Crystal & Space group & System & Method & est. first 4f-to-5d transition energy of Ce(III) in absorption [eV] \\
\hline
Cs2KYH6 & R-3m & - & r²SCAN+U ΔSCF, scaled to measurement & 2.11 \\
GdAsO3 & Pnma, No. 62 & - & r²SCAN+U ΔSCF, scaled to measurement & 2.86 \\
melilite-type La2Be2GeO7 & - & - & r²SCAN+U ΔSCF, scaled to measurement & 3.51 \\
NaLi2SrCaPN4 & P2_1, No. 4 & site: Sr & r²SCAN+U ΔSCF, scaled to measurement & 2.52 \\